Simulation summary

Within r2SCAN+U, trirutile-type Li₂MoF₆ is found to have a volume of the conventional unit cell of 199.1 Å³ and a number of formula units Z of 2. Within PET-OMat-S (machine-learned potential), rhombohedral In₄AuSb₅ (R3m, rhombohedral) is found to have a unit cell volume (hexagonal axes, 30 atoms) of 1051 Å³ and a volume per atom of 35.04 Å³. tetragonal ZrMoZn₆ (P4/mmm, tetragonal) was studied in r²SCAN, where its conventional cell volume equals 123.5 Å³ and its number of formula units Z equals 1. Within GGA-PBE, monoclinic VO₂ (P2₁/c, monoclinic) is found to have a unit cell volume (Z = 4) of 112.1 Å³ and a volume per atom of 9.341 Å³. Within r²SCAN, Ba4PbSbO8 (Cmmm) is found to have a unit cell volume (28 atoms) of 490.6 Å³. Within r2SCAN+rVV10, GdOI2 (C2/m) is found to have a conventional cell volume of 454.2 Å³ and a number of formula units Z of 4. Within MACE-MPA-0 (machine-learned potential), tetragonal CdIn₂GeSb₄ (I4̄2m, tetragonal) is found to have a conventional cell volume (16 atoms) of 550.3 Å³. cubic NaTe₂O₆ (Fd3̄m, cubic) was studied in GGA-PBE, where its cell volume V (Z = 8) equals 1148 Å³ and its volume per atom equals 15.94 Å³. cubic ZrSiO₄ (F4̄3m, cubic) was studied in DFT-LDA, where its unit-cell volume (Z = 4) equals 548.8 Å³ and its volume per atom equals 22.87 Å³. PtTeI2 (P21/m) was studied in r2SCAN+rVV10+SOC, where its unit cell volume equals 263.4 Å³ and its number of formula units Z equals 2. rhombohedral K₅CuAs₂ (R3̄m, rhombohedral) was studied in GGA-PBEsol, where its unit cell volume (hexagonal axes, Z = 3) equals 727.3 Å³ and its volume per atom equals 30.30 Å³. Within GGA-PBEsol, trigonal ordered LiSe₀.₂₅S₀.₇₅ (P3m1, trigonal) is found to have a conventional cell volume of 132.4 Å³ and a number of atoms in the cell of 8. Within MACE-MPA-0 (machine-learned potential), monoclinic Cd₃TeSe₂ (C2, monoclinic) is found to have a cell volume V (24 atoms) of 681.4 Å³. cubic Zn₄N (Pm3̄m, cubic) was studied in r²SCAN, where its unit-cell volume equals 69.72 Å³, its number of formula units Z equals 1 and its volume per atom equals 13.94 Å³. tetragonal Ca₂La₂Rh (P4/mmm, tetragonal) was studied in r²SCAN, where its cell volume (Z = 1) equals 183.9 Å³. orthorhombic BaGa₂Se₄ (Cccm, orthorhombic) was studied in vdW-DF2, where its cell volume (28 atoms) equals 903.0 Å³.